First-principles data

## C$_{14}$H$_{12}$O$_{8}$S$_{4}$ in #2
r²SCAN+D3(BJ) results
direction-averaged hole mass m$_{h}$ (harmonic mean): 2.204 m_0

## InMo$_{3}$O$_{9}$ in #183
PET-OMat-S (machine-learned potential) results
lowest zone-centre optic mode frequency (negative when imaginary): -902.6 1/cm